Calculated properties

At the PET-OMat-S (machine-learned potential) level, reidite (ZrSiO4) (space group I41/a) shows a unit-cell volume (24 atoms) of 241.7 Å³.
According to DFT (r2SCAN), L12 SnNi3 (space group Pm-3m) has a cell volume V (Z = 1) of 50.31 Å³.
According to rVV10, orthorhombic AuC2N3 (space group Cmcm) has a conventional cell volume of 340.3 Å³ and a number of atoms in the cell of 24.
According to hybrid DFT (HSE06), Ti4O (space group Pm-3m) has a cell volume V (Z = 1) of 70.51 Å³ and a volume per atom of 14.10 Å³.
According to DFT (LDA), 2H-zinc selenide has a unit cell volume (Z = 2) of 85.80 Å³.
At the DFT (r2SCAN) level, tetragonal CaSiN (space group P4/nmm) shows a volume of the conventional unit cell of 88.86 Å³ and a number of atoms in the cell of 6.
According to DFT (PBEsol), LaAuGe (space group P63mc) has a volume of the conventional unit cell of 137.8 Å³ and a number of atoms in the cell of 6.
According to r²SCAN+D3(BJ), trigonal AuInSb2 (space group P3m1) has a conventional cell volume (Z = 1) of 124.5 Å³.
At the DFT (r2SCAN) level, monoclinic Ag2Ba4O (space group P2_1/m) shows a unit cell volume of 556.9 Å³, a number of atoms in the cell of 14 and a volume per atom of 39.78 Å³.
According to DFT (r2SCAN), monoclinic WNaSi2 (space group C2/m) has a volume of the unit cell (Z = 40) of 3115 Å³.
At the DFT (LDA) level, hexagonal MoTaSb2Cl2 (space group P-6m2) shows a unit-cell volume of 120.6 Å³ and a number of atoms in the cell of 6.
According to OFR2, tetragonal NiMn (space group P4/mmm) has a unit cell volume (2 atoms) of 22.64 Å³.